At the HSE06 hybrid DFT level, monoclinic ordered PdGe0.5Si0.5Se in Pc, monoclinic shows a calculated least direct gap of 0.73 eV.

According to r²SCAN+U+rVV10, tetragonal Sr2FeO4 in I4/mmm, tetragonal (remark: the magnetic order is undecided) has a lead of parallel spins over the best other order of 3 meV per magnetic atom.

According to Boltzmann equation in r²SCAN, trigonal ordered K0.5Na0.5TaS2 in P-3m1, trigonal (temperature: 300) has a mean lattice thermal conductivity at 300 K by the Boltzmann equation in r2SCAN of 16.76 W/(m K).

At the DFT (PBEsol) level, monoclinic YIn2Cu3O6 in C2/m, monoclinic (remark: doubtful) shows a hole mass (harmonic mean over directions) of 4.077 m_e.

At the DFT (PBE) level, tetragonal SrC2 in I4/mmm shows a net moment of 0.00 μB/atom.

According to r2SCAN meta-GGA, a 2D sheet of InSbSe2Te (remark: doubtful) has an electron affinity of 5.07 eV.

According to r2SCAN meta-GGA, tetragonal LiNiH2 in P4/mmm, tetragonal has a density of states within about 0.4 eV of the Fermi level of 0.203 states/eV per atom.

According to r2SCAN meta-GGA, monoclinic LiMg2Zn2P3 in Cm, monoclinic has a volume of 18.6 Å³/atom.

At the GFN1-xTB (tight binding) level, cubic BAs (under biaxial strain of +2.4% in the (001) plane, other dimensions fixed) shows a calculated band gap of 1.10 eV. As measured, unstrained BAs (zincblende, F-43m) has a band gap of 1.82 eV.

At the DFT (PBEsol) level, the (001) surface of CoWP in Pnma (13.4 Å film) shows a mean distance to the nearest neighbour of 2.241 Å, a distance between the film's outermost nuclei of 12.10 Å and a shortest distance between two atoms of 2.145 Å.

According to r2SCAN meta-GGA, AcIr2 in Fd-3m has a net moment of 0.00 μB/atom.

According to r²SCAN+rVV10, monoclinic NaNbO2F2 in Pc, monoclinic (ISPIN = 1) has a volume of 13.0 Å³/atom.

According to r²SCAN+rVV10, monoclinic Bi2Sn2Se5 in C2/m, monoclinic has a volume of 29.3 Å³/atom.

At the DFT (PBEsol) level, wurtzite BeTe in P63mc shows a shear modulus (Hill average) of 40.47 GPa, a Young's modulus (Hill average) of 99.16 GPa, an elastic constant C11 of 119.0 GPa, an elastic constant C12 of 35.62 GPa and an elastic constant C13 of 23.35 GPa.

According to HSE06@PBE, a (100) slab of tetragonal In2AlSb3 in I-4m2, tetragonal (6.9-Å-thick slab) has a calculated smallest direct gap of 1.152 eV.

According to rSCAN, zincblende GaAs (-1.2% [110] uniaxial strain) has a calculated smallest direct gap of 0.893 eV. In the lab, unstrained GaAs (cubic, F-43m) shows a band gap of 1.4 eV (298 K).

According to DFT (PBE), the (001) surface of Ni2Pt3Be3 in P4/mmm (no spin) has a surface energy of 1.65 J/m2.

According to r2SCAN meta-GGA, orthorhombic BaCuO2 in Cmcm, orthorhombic has a largest atomic moment of 0.47 μB, a magnetisation of 0.00 T and a lead of parallel spins over the best other order of -72 meV per magnetic atom.

At the r2SCAN meta-GGA level, monoclinic Mg2Mo3F15 in P2/m, monoclinic shows a density of 3.17 g/cm³, an energy above competing phases of 66 meV/atom and a cohesive energy of 4.63 eV/atom.

At the HSE06 hybrid DFT level, rhombohedral GePBr7 in R3, rhombohedral shows a calculated band gap of 2.12 eV.

According to r2SCAN meta-GGA, CsK2RuO4 in P-1 has an energy of formation of -1.47 eV/atom.

At the PBEsol on HSE06 bands+SOC level, hexagonal BN in P-6m2, hexagonal shows an electron mobility at 300 K (mean over directions) of 35.15 cm²/(V s), an electron mobility at 300 K (in the basal plane) of 50.66 cm²/(V s), an electron mobility at 300 K (along c) of 4.140 cm²/(V s), a hole mobility at 300 K (mean over directions) of 91.55 cm²/(V s), a hole mobility at 300 K (in the basal plane) of 133.0 cm²/(V s) and a hole mobility at 300 K (along c) of 8.613 cm²/(V s). When BN (cubic, F-43m) is measured, the electron mobility is 200 cm²/(V s) (300 K), the hole mobility is 500 cm²/(V s) (300 K, p-type, acceptor concentration 5e18 cm-3) and the hole mobility is 500 cm²/(V s) (5e+18 carriers per cm³, Hall mobility, p-type). When BN (zincblende, F-43m) is measured, the electron mobility is 200 cm²/(V s) (n-type, highest achieved, donor density 6e16 cm-3).

At the HSE06 hybrid DFT level, orthorhombic NaBeH3 in Pnma, orthorhombic (remark: without LO-TO splitting) shows a top optical phonon of 1893 cm-1.

At the r²SCAN+rVV10 level, monoclinic Pb2Ge10Te11I2 in Cm, monoclinic shows an energy of formation of -0.14 eV/atom.